formula	symmetry	theory	remark	result	observed
CuZnMnSnSe<sub>4</sub>	I-4	r²SCAN+rVV10	-	E<sub>hull</sub> 99 meV/atom; cohesive energy 3.47 eV per atom; ρ 5.23 g/cm^3; formation energy with SOC -0.528 eV per atom	-
C10H12O4	P21	r²SCAN+rVV10	-	E<sub>hull</sub> 176 meV/atom; cohesive energy 4.85 eV per atom; ρ 1.48 g/cm^3	-
BaEr<sub>2</sub>CoO<sub>5</sub>	Immm	r²SCAN+U	4f levels left out	E<sub>hull</sub> 17 meV/atom; ρ 8.35 g/cm^3; M<sub>tot</sub> (excl. 4f) 0.00 μB per formula unit	-
TlH2PO3	Pna21	DFT (r2SCAN)	-	E<sub>hull</sub> 9 meV/atom; cohesive energy 4.09 eV per atom; ρ 4.69 g/cm^3; formation energy with SOC -1.400 eV per atom	-
Er<sub>2</sub>Cu(SO<sub>4</sub>)<sub>2</sub>(TeO<sub>3</sub>)<sub>2</sub>	P-1	r²SCAN+U	4f levels left out	E<sub>hull</sub> 0.0 meV/atom; ρ 5.68 g/cm^3; M<sub>tot</sub> (excl. 4f) 0.00 μB per formula unit; formation energy with SOC -2.093 eV per atom	-
Ca2Ag3RuO6	C2/m	DFT (r2SCAN)	-	E<sub>hull</sub> 0.0 meV/atom; cohesive energy 4.56 eV per atom; ρ 5.58 g/cm^3	-
VF<sub>3</sub>	C2/c	r²SCAN+U	-	E<sub>hull</sub> 0.0 meV/atom; ρ 3.57 g/cm^3	VF3 (rhombohedral, R-3c): density 3360 kg/m³
CaPbZn<sub>2</sub>F<sub>8</sub>	I-4	DFT (r2SCAN)	-	E<sub>hull</sub> 29 meV/atom; cohesive energy 4.21 eV per atom; ρ 5.32 g/cm^3; formation energy with SOC -2.938 eV per atom	-